Calculations on NiSi3P4 in Pmn21 with r2SCAN meta-GGA yield a unit cell volume of 277.1 Å³ and a number of atoms in the cell of 16. With r2SCAN meta-GGA, we obtain for Ir₂Ba₃NaO₉ in P6₃/mmc, #194 a unit cell volume (30 atoms) of 433.8 Å³. Calculations on Ga₂CdS₃Se in P1, #1 with r2SCAN meta-GGA yield a unit cell volume (7 atoms) of 165.6 Å³. Calculations on ordered AlP₀.₂₅As₀.₇₅ in Pm, #6 with DFT-LDA yield a unit cell volume (8 atoms) of 174.1 Å³ and a volume per atom of 21.76 Å³. With PET-MAD-S 1.6 (machine-learned potential), we obtain for AlBNAs in R3m a unit cell volume (hexagonal axes, 12 atoms) of 148.6 Å³. Calculations on AuFrSe in Cmcm, #63 with PET-MAD-S 1.6 (machine-learned potential) (remark: doubtful: it relaxed to a cell whose proportions differ from the given one's by over 8%) yield a unit cell volume (12 atoms) of 465.4 Å³. Calculations on InRhZr₄ in P4/mmm, #123 with r2SCAN meta-GGA yield a unit cell volume (Z = 1) of 126.8 Å³ and a volume per atom of 21.14 Å³. With CHGNet 0.3.0 (machine-learned potential), we obtain for 4H-Cu a unit cell volume of 47.31 Å³ and a number of atoms in the cell of 4.